* CuAu-ordered In0.5Ga0.5Sb: PET-OMat-S+D3(BJ) (machine-learned potential) cell volume V 127.4 Å³, number of atoms in the cell 4, volume per atom 31.85 Å³
* BaSr3Cu2O4Se2 (space group I4mm): r²SCAN+rVV10 cell volume V 433.6 Å³, number of formula units Z 2, volume per atom 18.07 Å³
* orthorhombic NaPbPd (space group Fmmm): PET-OMat-S (machine-learned potential) cell volume V (Z = 8) 551.6 Å³
* B2 RuV (space group Pm-3m): DFT-PBEsol cell volume V 26.21 Å³, number of atoms in the cell 2, volume per atom 13.11 Å³
* Pd6Cu3Sn (space group P21/m): DFT-r2SCAN cell volume V 288.8 Å³, number of formula units Z 2
* Zr2NbSi2 (space group P4/mbm): DFT-r2SCAN cell volume V (Z = 2) 177.4 Å³, volume per atom 17.74 Å³
* orthorhombic CuF4Sr (space group Pnma): DFT-r2SCAN cell volume V (24 atoms) 316.3 Å³
* rhombohedral Ni3PbS2Tl (space group R-3m): r²SCAN+rVV10 cell volume V (hexagonal axes, Z = 3) 357.8 Å³, volume per atom 17.04 Å³
* cubic Nb3Sn (triniobium tin) (space group Pm-3m): PW91 cell volume V 75.91 Å³, number of atoms in the cell 4
* tetragonal Cs2NaSe4Ta (space group I-42m): DFT-PBEsol cell volume V 541.9 Å³, number of atoms in the cell 16
* hexagonal CTc3 (space group P-6m2): DFT-PBEsol cell volume V 47.48 Å³, number of formula units Z 1
* BaPbMo2O8 (space group I-4): DFT (LDA) cell volume V (24 atoms) 355.5 Å³, volume per atom 14.81 Å³
* monoclinic GeSr6 (space group Pm): DFT-r2SCAN cell volume V (70 atoms) 3284 Å³
* trigonal GeSSe5Sn2 (space group P3m1): r²SCAN+D3(BJ) cell volume V 221.1 Å³, number of formula units Z 1
* monoclinic KNiO8Tc2 (space group C2/m): r²SCAN+U cell volume V 383.3 Å³, number of atoms in the cell 24
* tetragonal Eu4MnS5 (space group I4/m): DFT-PBE cell volume V (Z = 2) 470.2 Å³
* rhombohedral KTaO3 (KTO) (space group R-3): MACE-MPA-0 (machine-learned potential) cell volume V (hexagonal axes, 30 atoms) 475.5 Å³, volume per atom 15.85 Å³
* ZrNbAs (space group I4/mmm): DFT-PBEsol cell volume V (Z = 4) 215.4 Å³, volume per atom 17.95 Å³
* orthorhombic AlNOZn (space group Pmc2_1): MACE-MPA-0 (machine-learned potential) cell volume V (Z = 2) 90.79 Å³
* hexagonal B2Co3Sc (space group P6/mmm): MACE-MPA-0 (machine-learned potential) cell volume V (Z = 1) 60.84 Å³, volume per atom 10.14 Å³
* Zr2VTiSi4 (space group Pm): DFT-r2SCAN cell volume V (8 atoms) 126.8 Å³
* Ta5TiGa2C2 (space group Amm2): r²SCAN+SOC cell volume V (Z = 2) 289.2 Å³
* tetragonal BeGa2Se4 (space group I-42m): DFT-r2SCAN cell volume V (Z = 2) 315.0 Å³
* ZnBi2O6 (space group P42/mnm): DFT-r2SCAN cell volume V 231.7 Å³, number of formula units Z 2